DFT results

Ti2SnS2Se4 in P3m1; r2SCAN+D3(BJ)-ATM; volume of the conventional unit cell (9 atoms) 204.0 Å³
Zn₄SSe₃ in Pmm2, No. 25; MACE-MPA-0 (machine-learned potential); volume of the unit cell 182.6 Å³; number of formula units Z 1
CdBaSb₂ in P4/nmm, No. 129; optB88-vdW; volume of the conventional unit cell (8 atoms) 268.8 Å³
Pb4CdTeSe4 in I4/m; HSE06 hybrid DFT; unit cell volume 584.6 Å³; number of formula units Z 2
Sn₂In₂Rh₃ in R3̄m, No. 166; r2SCAN meta-GGA; unit cell volume (hexagonal axes, Z = 3) 386.8 Å³
cubic LaH₃; r2SCAN meta-GGA; volume of the unit cell 173.9 Å³; number of atoms in the cell 16; volume per atom 10.87 Å³
RhZn2Al6 in P-62m; r2SCAN meta-GGA; unit cell volume 137.4 Å³; number of atoms in the cell 9
CuYO₂ in I4/mmm, No. 139; r2SCAN+U; unit cell volume 510.1 Å³; number of atoms in the cell 32